Calculated properties

| compound | symmetry | system | method | result |
|---|---|---|---|---|
| Cu2Mg(PO4)2 | #14 | - | harmonic phonons (r2SCAN+U, with PBEsol+U's Born charges) | ratio of the lowest phonon gap's upper edge to its lower (1 if there is no gap) by r2SCAN+U 1.08; zero-point energy by r2SCAN+U 87.7 meV per atom; vibrational entropy at 298 K by r2SCAN+U 217 J/(mol K); harmonic heat capacity at 298 K by r2SCAN+U 217 J/(mol K) |
| KAgV2Te2O12 | Cc | - | r2SCAN+U, harmonic | ratio of the lowest phonon gap's upper edge to its lower (1 if there is no gap) by r2SCAN+U 1.06; zero-point energy by r2SCAN+U 69.5 meV per atom; vibrational entropy at 298 K by r2SCAN+U 374 J/(mol K) |
| W3TeO12 | P1 | - | r2SCAN+U, harmonic | ratio of the lowest phonon gap's upper edge to its lower (1 if there is no gap) by r2SCAN+U 1.25; zero-point energy by r2SCAN+U 75.5 meV per atom; vibrational entropy at 298 K by r2SCAN+U 285 J/(mol K) |
| Sr2BiVO6 | #36 | - | r2SCAN+U, harmonic | ratio of the lowest phonon gap's upper edge to its lower (1 if there is no gap) by r2SCAN+U 1.04; zero-point energy by r2SCAN+U 59.2 meV per atom; vibrational entropy at 298 K by r2SCAN+U 247 J/(mol K) |
| LiV(HAsO4)(AsO4) | #7 | element: O | harmonic phonons (r2SCAN+U, with PBEsol+U's Born charges) | ratio of the lowest phonon gap's upper edge to its lower (1 if there is no gap) by r2SCAN+U 1.28; zero-point energy by r2SCAN+U 93.4 meV per atom; vibrational entropy at 298 K by r2SCAN+U 213 J/(mol K); harmonic heat capacity at 298 K by r2SCAN+U 217 J/(mol K); mean frequency of O's vibrations by r2SCAN+U 461 cm⁻¹; mean force constant of O by r2SCAN+U 287 N/m |
| Mg3Fe2O7 | #36 | element: Mg | harmonic phonons (r2SCAN+U, with PBEsol+U's Born charges) | ratio of the lowest phonon gap's upper edge to its lower (1 if there is no gap) by r2SCAN+U 1; zero-point energy by r2SCAN+U 69.5 meV per atom; vibrational entropy at 298 K by r2SCAN+U 196 J/(mol K); harmonic heat capacity at 298 K by r2SCAN+U 226 J/(mol K); mean frequency of Mg's vibrations by r2SCAN+U 301 cm⁻¹; mean force constant of Mg by r2SCAN+U 149 N/m |
| CrTi2O5 | P-1 | - | harmonic phonons (r2SCAN+U, with PBEsol+U's Born charges) | ratio of the lowest phonon gap's upper edge to its lower (1 if there is no gap) by r2SCAN+U 1; zero-point energy by r2SCAN+U 74.5 meV per atom; vibrational entropy at 298 K by r2SCAN+U 120.0 J/(mol K); harmonic heat capacity at 298 K by r2SCAN+U 145.6 J/(mol K) |
| popovite (Cu5O2(AsO4)2) | - | - | harmonic phonons (r2SCAN+U, with PBEsol+U's Born charges) | ratio of the lowest phonon gap's upper edge to its lower (1 if there is no gap) by r2SCAN+U 1.03; zero-point energy by r2SCAN+U 69.0 meV per atom; vibrational entropy at 298 K by r2SCAN+U 352 J/(mol K); harmonic heat capacity at 298 K by r2SCAN+U 318 J/(mol K) |